Computed values

[r2SCAN+D4] WOI4 (I4/m): conventional cell volume (Z = 2) = 378.5 Å³, volume per atom = 31.54 Å³
[BEEF-vdW] C30H16N9 (P-1): conventional cell volume (Z = 2) = 1377 Å³
[DFT-r2SCAN] CaPdGe3 (Pm-3n): conventional cell volume = 768.0 Å³, number of atoms in the cell = 40
[MACE-MPA-0 (machine-learned potential)] LuIn3O6 (Cm): conventional cell volume = 275.6 Å³, number of atoms in the cell = 20
[DFT-r2SCAN] SrCd7P (I4mm): conventional cell volume (Z = 2) = 414.4 Å³, volume per atom = 23.02 Å³
[r2SCAN+rVV10] Ag2PbRuBr8 (P2/m): conventional cell volume = 337.0 Å³, number of atoms in the cell = 12, volume per atom = 28.08 Å³
[PET-MAD-S 1.6 (machine-learned potential)] HgCdSeTe (R3m): conventional cell volume (hexagonal axes) = 387.4 Å³, number of formula units Z = 3
[DFT (LDA)] BeGePAs (Cc): conventional cell volume (Z = 4) = 288.2 Å³